First-principles data

When TiFeGa5 [P4/mmm, No. 123] is calculated with DFT-r2SCAN, the K0 is 108 GPa.
When AgGa(SeO4)2 [C2/m, No. 12] is calculated with DFT-HSE06, the electronic part of the relative permittivity (εel) is 3.11, the real part of the refractive index is 1.76, the birefringence Δn is 0.045, the below-bandgap Fresnel reflectance is 0.076 and the electronic contribution to the polarizability is 15.7 Å³ per formula unit.
When 211 MAX phase Ta2AlC (at p = 10 GPa) is calculated with r2SCAN+SOC, the density of states within about 0.2 eV of the Fermi energy is 0.302 states/eV per atom.
When plutonium tetrachloride [P2/c, No. 13] is calculated with r2SCAN+rVV10, the average Bader volume of Pu is 18.3 Å^3 and the average Bader volume of Cl is 32.5 Å^3.
When H_{O} in non-crystalline O-Sr-Ti (20 at.% Sr and 20 at.% Ti, balance O) (averaged over sites) is calculated with DFT-HSE06 (remark: this method failed its lab check; a learned potential made the glass; the carrier often lies away from the defect), the charge-state transition level (0/-1) referenced to the VBM is 4.09 eV, the charge-state transition level (0/-1) under the CBM is 0.72 eV, the charge-state transition level (+1/-1) referenced to the VBM is 4.00 eV and the charge-state transition level (+1/-1) under the CBM is 0.80 eV.
When alpha-zinc silicate is calculated with DFT-r2SCAN, the ν of the strongest IR band is 891 cm-1, the intensity of the strongest IR band is 1209 km/mol, the summed IR intensity ΣI_IR is 4123 km/mol and the frequency of the highest polar LO mode is 1005 cm-1.
When K2CuIBr6 [I4/mmm, No. 139] is calculated with r2SCAN+rVV10, the effective mass of electrons is 0.27 m₀.
When cadmium phosphorus triselenide [R-3, No. 148] is calculated with DD-RSH-CAM, the calculated DD-RSH-CAM band gap is 2.49 eV. When it is measured, the band gap is 2.28 eV (rhombohedral).
When NaY(CN2)2 [Pbcn, No. 60] is calculated with DFT-HSE06, the calculated minimum direct band gap is 5.02 eV and the calculated Eg^SOC is 5.01 eV.
We ran r2SCAN+U shifted to the HSE06 gap on strontium molybdate(IV) [C2/m, No. 12] and found that its photon energy hν at the 10 per micron onset of direct absorption is 1.38 eV and its limiting efficiency of a 0.5-micrometre-thick solar cell based on the direct absorption spectrum is 27.1 %.
When C8H2I3NO4Pb [P31, No. 144] is calculated with r2SCAN+rVV10, the stiffness coefficient c11 is 60.0 GPa, the stiffness coefficient c12 is 20.7 GPa, the stiffness coefficient c13 is 14.8 GPa, the stiffness coefficient c33 is 26.4 GPa, the stiffness coefficient c44 is 6.9 GPa and the stiffness coefficient c14 is 0.0 GPa.
We ran DFT-r2SCAN on Cu2CdGeTeSe3 [Cm, No. 8] and found that its rigidity modulus is 24 GPa and its elastic modulus is 64 GPa.
When BaCuSi2P3 [P21/m, No. 11] is calculated with DFT-r2SCAN, the ω_max is 518 cm-1, the mean phonon frequency is 241 cm-1, the ΘD from the first moment of the phonon DOS is 462 K, the largest frequency gap in the phonon band structure is 24 cm-1, the ZPVE is 44.8 meV per atom and the specific heat at constant volume at 298 K is 0.434 J/g·K.
We ran MACE-MPA-0 (machine-learned potential) on W_{Pd}^× in WPd12 [Im-3, No. 204] (supercell of 26 atoms, under tungsten-rich conditions) and found that its formation energy is 0.00 eV.
We ran DFT-r2SCAN on Y2MgAu2 [P4/mbm, No. 127] and found that its heat of formation is -0.81 eV per atom.
We ran DFT-r2SCAN on Mg2Rh3P [R-3m, No. 166] (remark: metallic, and in good metals electrons carry most of the heat) and found that its ratio of bulk modulus to shear modulus is 2.29, its longitudinal wave velocity is 6.00 km s⁻¹, its transverse elastic wave velocity vt is 3.15 km s⁻¹, its Debye-averaged speed of sound is 3.52 km s⁻¹, its Debye characteristic temperature is 426 K and its glass limit of κ_lat is 1.1 W/m·K.
We ran DFT-r2SCAN on a (001)-oriented MnZnSb surface [P21/m, No. 11] and found that its surface energy γ is 0.51 J m⁻².
We ran r2SCAN+U+rVV10 on RbPbCo2Cl8 [R-3, No. 148] and found that its Rb-site Vzz is 0.06 ×10²¹ V/m², its abs(CQ) for Rb is 0.184 MHz, its highest nuclear quadrupole resonance frequency of rubidium is 0.093 MHz, its Pb-site Vzz is -0.62 ×10²¹ V/m² and its lead electric field gradient (EFG) asymmetry parameter is 0.04.
We ran DFT-r2SCAN on Cd4FeOTe3Se [P1, No. 1] (remark: doubtful: the run may have ended in a false, metastable or unconverged electronic or spin state) and found that its density of states within about 0.4 eV of the Fermi energy is 0.276 states/eV per atom and its DOS spin polarization near EF is -97.40 %.
When Ba6Zn2HgIn3 [Immm, No. 71] is calculated with SCAN+rVV10, the calculated VBM–CBM gap is 0.00 eV.
We ran r2SCAN+rVV10 on RbGaHfBr6 [P-31c] and found that its average volume per atom is 36.5 Å3/atom.
When NiPd2Cu6 [C2/m, No. 12] is calculated with DFT-r2SCAN, the N_3d(EF) of Ni in states/(eV·Ni atom) is 0.91, the N_4d(EF) of Pd in states/(eV·Pd atom) is 0.25 and the N_3d(EF) of Cu in states/(eV·Cu atom) is 0.10.
We ran r2SCAN with the gap of HSE06, with independent particles on LiCuInI3 [Cmcm, No. 63] and found that its film k at 193 nm is 1.54 and its film refractive index at 193 nm is 2.03.
We ran DFT-r2SCAN on ordered GeS0.25Se0.25Te0.5 [R3m, No. 160] (biaxially strained by -1% in the (0001) plane) (remark: without LO-TO splitting) and found that its maximum zone-center phonon frequency (no LO-TO splitting) is 246 cm-1.